Computed values

GFN1-xTB (tight binding) predicts that GeSi<sub>6</sub>C [R3m, no. 160] has a cell volume (hexagonal axes) of 477.0 Å³, a number of formula units Z of 3 and a volume per atom of 19.87 Å³.
PBEsol gives CuSbTe2 [Amm2] a cell volume (Z = 2) of 194.7 Å³.
PBEsol gives LiPdAl<sub>2</sub> [Fm-3m, no. 225] a cell volume of 220.9 Å³, a number of atoms in the cell of 16 and a volume per atom of 13.81 Å³.
r2SCAN gives SrAl2S4 [Cccm] a cell volume of 663.3 Å³ and a number of atoms in the cell of 28.
r2SCAN predicts that B1 lithium chloride has a cell volume (8 atoms) of 133.6 Å³.
N12 gives VB<sub>4</sub> [Immm, no. 71] a cell volume of 77.29 Å³ and a number of atoms in the cell of 10.
r2SCAN predicts that Mn<sub>2</sub>Fe<sub>3</sub>GaS<sub>8</sub> [R-3m, no. 166] (remark: doubtful: the cell isn't fully relaxed) has a cell volume (hexagonal axes) of 728.5 Å³ and a number of atoms in the cell of 42.
r2SCAN gives cotunnite-type tantalum oxynitride a cell volume (12 atoms) of 113.4 Å³.
r2SCAN gives In2SnBi2 [C2/m] a cell volume of 593.8 Å³ and a number of atoms in the cell of 20.
r²SCAN+rVV10 predicts that Tl2TeS3 [Pnma] has a cell volume of 652.8 Å³, a number of formula units Z of 4 and a volume per atom of 27.20 Å³.
r2SCAN predicts that Ca2ScRuO6 [P21/c, #14] has a cell volume of 236.6 Å³ and a number of atoms in the cell of 20.
r²SCAN+rVV10 gives Hf<sub>2</sub>TaZrS<sub>8</sub> [P3m1, no. 156] a cell volume (Z = 1) of 260.6 Å³.